compound & symmetry & functional & remark & result \\
\hline
magnesium metavanadate & C2/m & MACE-MPA-0 (machine-learned potential) & doubtful: a label or description may not fit the structure that was computed & volume of the conventional unit cell (Z = 2) 256.6 Å³ \\
AgNiSnS4 & Imma & DFT (r2SCAN) & - & volume of the conventional unit cell 554.1 Å³; number of formula units Z 4 \\
Li2LaAlO4 & I-42m & r2SCAN+D3(BJ) & - & volume of the conventional unit cell 177.4 Å³; number of atoms in the cell 16; volume per atom 11.09 Å³ \\
Sr2AuGe2 & C2/m & DFT (r2SCAN) & - & volume of the conventional unit cell 532.0 Å³; number of formula units Z 4 \\
Ba2Si2Te & I-42d & r2SCAN+rVV10 & - & volume of the conventional unit cell (Z = 8) 1565 Å³; volume per atom 39.13 Å³ \\
Nb6NiCu & I4/mmm & DFT (PBEsol) & - & volume of the conventional unit cell (16 atoms) 254.9 Å³ \\
Cs2HfI3Cl3 & Fmm2 & SevenNet-l3i5+D3(BJ) (machine-learned potential) & - & volume of the conventional unit cell 1383 Å³; number of formula units Z 4 \\
Ga4Bi2SeS & I-4m2 & DFT (r2SCAN) & - & volume of the conventional unit cell 366.9 Å³; number of formula units Z 2 \\
Ag3Pd2Sn & C2 & PET-MAD-S 1.6 (machine-learned potential) & - & volume of the conventional unit cell 206.3 Å³; number of atoms in the cell 12 \\
Pb4Cu4TeSSe4 & P-1 & DFT (PBEsol) & - & volume of the conventional unit cell 316.5 Å³; number of formula units Z 1 \\
hexagonal niobium disilicide & - & SCAN & - & volume of the conventional unit cell (9 atoms) 130.6 Å³ \\
AlSiSe3 & P-31m & DFT (r2SCAN) & - & volume of the conventional unit cell (Z = 2) 239.4 Å³; volume per atom 23.94 Å³ \\
hcp hafnium & P63/mmc & DFT (PBEsol) & - & volume of the conventional unit cell 43.24 Å³; number of atoms in the cell 2 \\
C15 YFe2 & Fd-3m & CHGNet 0.3.0 (machine-learned potential) & - & volume of the conventional unit cell 386.6 Å³; number of atoms in the cell 24 \\
η-Ti3Zn3O & - & r2SCAN+rVV10 & - & volume of the conventional unit cell (Z = 16) 1466 Å³ \\
AlO(NO3) & Pca21 & r2SCAN+rVV10 & - & volume of the conventional unit cell 255.4 Å³; number of formula units Z 4 \\
VCu4In & P63mc & DFT (PBE) & - & volume of the conventional unit cell (12 atoms) 170.0 Å³ \\
potassium hexafluorocuprate(III) & P21/c & DFT (r2SCAN) & - & volume of the conventional unit cell 319.2 Å³; number of atoms in the cell 20; volume per atom 15.96 Å³ \\
ordered Mg0.5Cd0.25Zn0.25Se0.5S0.5 & C2 & DFT (r2SCAN) & - & volume of the conventional unit cell (16 atoms) 386.2 Å³ \\
Mg3GeSe4 & I-42m & SevenNet-0 (machine-learned potential) & - & volume of the conventional unit cell 452.4 Å³; number of atoms in the cell 16 \\
CaLa(O2)2F & Pnma & DFT (r2SCAN) & - & volume of the conventional unit cell 368.5 Å³; number of atoms in the cell 28 \\
NbPdGe & P63mc & DFT (PBEsol) & - & volume of the conventional unit cell (6 atoms) 93.87 Å³ \\
CdIn4As4Se & R3m & hybrid DFT (HSE06) & - & volume of the conventional unit cell (hexagonal axes, Z = 3) 858.6 Å³ \\
CaZnGeSb2 & P-6m2 & DFT (PBEsol) & - & volume of the conventional unit cell (10 atoms) 280.3 Å³ \\
Pt2Cu & Pnma & DFT (r2SCAN) & - & volume of the conventional unit cell (12 atoms) 170.5 Å³ \\
Nb3Cr & Immm & hybrid DFT (HSE06) & - & volume of the conventional unit cell 130.0 Å³; number of formula units Z 2 \\
Ni2Zr3S6 & R3c & r2SCAN+rVV10 & - & volume of the conventional unit cell (hexagonal axes, 66 atoms) 1204 Å³ \\
In2Ga4O9 & P-3c1 & DFT (r2SCAN) & - & volume of the conventional unit cell (30 atoms) 320.1 Å³; volume per atom 10.67 Å³ \\
Ag2AlGaS4 & I-4 & SevenNet-l3i5+D3(BJ) (machine-learned potential) & - & volume of the conventional unit cell 337.7 Å³; number of formula units Z 2; volume per atom 21.10 Å³ \\
HfWS2Te2 & P-6m2 & r2SCAN+rVV10 & - & volume of the conventional unit cell 142.8 Å³; number of formula units Z 1 \\
Si3Ge5 & Cm & DFT (PBE) & - & volume of the conventional unit cell 357.5 Å³; number of formula units Z 2 \\
Pt3Au2 & P-3m1 & DFT (r2SCAN) & - & volume of the conventional unit cell (5 atoms) 80.67 Å³ \\